formula  symmetry  functional  remark  electron band mass [m_e]
Cu2CoIrS4  Pm  DFT-PBEsol  -  0.46
ZrK$_{2}$Cl$_{2}$I$_{4}$  C2/m  DFT (r2SCAN)  doubtful  1.28